{"compound": "alpha-Si3N4", "system": "interstitial nitrogen, in the growth limit that most favours this defect", "method": "r²SCAN with HSE06 band edges", "defect formation energy with E_F halfway between the VBM and CBM [eV]": 5.45}
{"compound": "Ag3BiCd2O6 (silver bismuth cadmium oxide)", "space_group": "C2/m, no. 12", "system": "silver antisite on the cadmium site, Δμ from equilibrium with the host's decomposition products", "method": "r²SCAN with HSE06 band edges", "defect formation energy with E_F halfway between the VBM and CBM [eV]": 0.64}
{"compound": "insoluble anhydrite (CaSO4)", "system": "hydrogen in an interstitial position, in the growth limit that most favours this defect", "method": "r²SCAN with HSE06 band edges", "defect formation energy with E_F halfway between the VBM and CBM [eV]": 2.30}
{"compound": "BaSi(PO4)2", "space_group": "C2/m, no. 12", "system": "carbon replacing oxygen, Wyckoff site 8j, x = 0.02, y = 0.25, z = 0.33, optimal growth conditions for forming the defect", "method": "r²SCAN with HSE06 band edges", "remark": "further charges may be stable", "defect formation energy with E_F halfway between the VBM and CBM [eV]": 4.70}
{"compound": "ScNbO4 (scandium niobium oxide)", "space_group": "Pnc2, no. 30", "system": "interstitial oxygen, in the growth limit that most favours this defect", "method": "r²SCAN with HSE06 band edges", "defect formation energy with E_F halfway between the VBM and CBM [eV]": 2.51}
{"compound": "Ca4NiO6 (calcium nickel oxide)", "space_group": "R-3c, no. 167", "system": "lithium replacing calcium, Wyckoff position 6a at (0, 0, 0.25), chemical potentials set by the host's decomposition phases", "method": "r²SCAN with HSE06 band edges", "defect formation energy with E_F halfway between the VBM and CBM [eV]": 0.46}
{"compound": "RbSb2 (rubidium antimonide)", "space_group": "C2/m, no. 12", "system": "selenium replacing antimony, 4i site, fractional coordinates 0.43, 0, 0.18, growth regime where this defect forms most readily", "method": "r²SCAN+rVV10 with HSE06 band edges", "defect formation energy with E_F halfway between the VBM and CBM [eV]": 1.01}
{"compound": "clinoenstatite-type MgGeO3", "system": "fluorine replacing oxygen, 8f (0.12, 0.26, 0.12), growth conditions giving the lowest defect formation energy", "method": "r²SCAN with HSE06 band edges", "defect formation energy with E_F halfway between the VBM and CBM [eV]": 0.44}
{"compound": "ordered Sn0.5Ge0.5Te", "space_group": "Pnma, no. 62", "system": "germanium vacancy, in the growth limit that most favours this defect", "method": "r²SCAN+rVV10 with HSE06 band edges", "defect formation energy with E_F halfway between the VBM and CBM [eV]": -0.32}
{"compound": "AgInTeSe", "space_group": "Cc, no. 9", "system": "hydrogen in an interstitial position, in the growth limit that most favours this defect", "method": "r²SCAN+rVV10 with HSE06 band edges", "remark": "further charges may be stable", "defect formation energy with E_F halfway between the VBM and CBM [eV]": 1.44}
{"compound": "double perovskite Sr2ZnMoO6", "space_group": "I4/m, no. 87", "system": "oxygen vacancy, 8h position, fractional coordinates 0.22, 0.3, 0, optimal growth conditions for forming this defect", "method": "r²SCAN with HSE06 band edges", "remark": "further charges may be stable", "defect formation energy with E_F halfway between the VBM and CBM [eV]": -1.48}
{"compound": "GeTa2O6", "space_group": "Cc, no. 9", "system": "oxygen vacancy, 4a site, fractional coordinates 0.42, 0.42, 0.08, growth limit where the defect forms most readily", "method": "r²SCAN with HSE06 band edges", "defect formation energy with E_F halfway between the VBM and CBM [eV]": 1.88}